Simulation summary

a β-AlGaO3/β-Al1.5Ga0.5O3 heterostructure grown on β-Al1.25Ga0.75O3(001) was studied in a dielectric-dependent hybrid+SOC (remark: this method failed a lab check: barrier for holes), where its hole barrier from β-AlGaO3 into β-Al1.5Ga0.5O3 equals 0.171 eV.
EuRuRhGe2 [I-4m2] was studied in r²SCAN, where its average QTAIM atomic volume of Eu equals 18.9 Å^3, its average QTAIM atomic volume of Ru equals 19.1 Å^3, its average QTAIM atomic volume of Rh equals 19.1 Å^3 and its average QTAIM atomic volume of Ge equals 17.6 Å^3.
Within r²SCAN, CuRhSnSe4 [Imma] (at 300 K) is found to have an a-axis phonon thermal conductivity κ_ph of 4.5 W/mK, a κ_lat (b axis) of 5.2 W/mK and a lattice thermal conductivity κ_l in the c direction of 4.7 W/mK.
P63/mmc Ti3Al(0001) on R-3c AlF3(10-11) was studied in r2SCAN+rVV10, where its shortest interatomic distance across the interface equals 2.04 Å and its interfacial dipole shift equals -1.79 eV.
Ca4RhPd2 [R-3m] was studied in r²SCAN, where its electronic density of states at the Fermi level N(E_F) equals 0.31 per eV per atom.
Al2SiSe [I-42d] was studied in r²SCAN, where its bulk elastic modulus equals 66 GPa.
Within r2SCAN+rVV10 with HSE06 band edges, Bi vacancy in BiIn2GaS6 [P21/m] is found to have a (-1/-3) defect level above the top of the valence band of 1.44 eV and a (-1/-3) defect level below the bottom of the conduction band of 1.28 eV.
The (001) surface of YAgSe2 [P212121] (20.4 Å thick film) was studied in optB88-vdW, where its valence band maximum below the vacuum level equals 6.0 eV.
Rb2TiBr5Cl [I4mm] was studied in r2SCAN+rVV10, where its heat of formation equals -1.8 eV per atom.
LaOS [Cmce] was studied in r²SCAN, where its heat of formation equals -2.9 eV per atom.
Within r2SCAN+rVV10, the (01-111) surface of PtSe [R-3m] (Se (out of PtSe) termination above PtSe, PtSe, Pt (out of PtSe) and PtSe) is found to have a tensile surface stress τ averaged over in-plane directions of 0.6 N/m.
PbZn31S32 [P-43m] was studied in r²SCAN, where its net spin moment equals 0.0 μ_B/atom.
quaternary Heusler MnCoRhSn was studied in r²SCAN, where its theoretical density equals 9.64 g cm⁻³, its energy relative to the most stable decomposition products equals 3 meV atom⁻¹, its cohesion energy equals 4.53 eV per atom and its density of states at the Fermi level equals 0.30 per eV per atom.
Mg2HgZn2Se5 [I-4m2] (at 300 K) was studied in r2SCAN+rVV10, where its a-axis phonon thermal conductivity κ_ph equals 3.0 W/mK, its κ_lat (b axis) equals 3.0 W/mK and its lattice thermal conductivity κ_l in the c direction equals 1.0 W/mK.
NaRe8Te8Se8Cl31 [P1] was studied in HSE06+D3, where its net spin moment equals 0.0 μ_B/atom.
Cu3TiO4 [P2/m] was studied in r2SCAN+U, where its shear modulus μ equals 41 GPa and its E-modulus equals 113 GPa.
Within r²SCAN, Sr2CdAsSb [Cmc21] (biaxial ε_∥ = +0.5%, (010) plane) is found to have a volume of 32 Å³ per atom.
yttrium carbodiimide (Y2(CN2)3) [C2/m] was studied in r²SCAN, where its average linear thermal expansion coefficient at room temperature equals 8.4 ppm/°C, its mean coefficient of linear thermal expansion from 300 to 1000 K equals 9.3 ppm/°C, its fully quasi-harmonic thermal expansion coefficient at room temperature equals 8.7 ppm/°C, its mode-averaged Grüneisen parameter ⟨γ⟩ at room temperature equals 1.12, its thermal pressure coefficient at room temperature equals 2.4 MPa/K and its zero-point lattice expansion ΔV/V equals 0.74 % of volume.
Within r²SCAN, La2Pt4Zn3Sn [P-4m2] is found to have an average QTAIM atomic volume of La of 21.5 Å^3, an average QTAIM atomic volume of Pt of 24.5 Å^3, an average QTAIM atomic volume of Zn of 13.4 Å^3 and an average QTAIM atomic volume of Sn of 19.6 Å^3.
Within r²SCAN, Ba2NiPdN [P4/mmm] is found to have a volume of 23 Å³ per atom.
Within r²SCAN, PaSi2 [P6/mmm] is found to have a heat of formation of -0.5 eV per atom.
Within r²SCAN, ZrTiSn [P4/nmm] is found to have a local magnetic moment on Ti of 0.88 Bohr magnetons.
Holes in MgRuSn4 [I4/mcm] was studied in r2SCAN+SOC (remark: The undoped crystal's own electrons and holes change the coefficient by 10 μV/K or more up to 10²¹ per cm³ at 300 K, up to 10²¹ at 600 K and up to 10²¹ at 900 K, and the second set's often at heavier doping and lower temperature too. Those values, of which some even have their sign reversed, hang on the overlap, and on giving electrons and holes the same relaxation time. HSE06 gives these bands no gap), where its maximum S²σ/τ at room temperature equals 2.6 ×10¹⁰ W/(m K² s), its maximum S²σ/τ at 600 K equals 3.5 ×10¹⁰ W/(m K² s) and its maximum S²σ/τ at 900 K equals 3.9 ×10¹⁰ W/(m K² s).
Within HSE06, the (11-20) surface of In5N2PAs2 [R3m] (7.9 Å thick film) is found to have a conduction band minimum below the vacuum level of 4.4 eV.